r²SCAN+U predicts that monoclinic NaNi2(SeO4)2(OH)·H2O (space group Cm) has a cell volume (Z = 2) of 378.4 Å³ and a volume per atom of 10.51 Å³.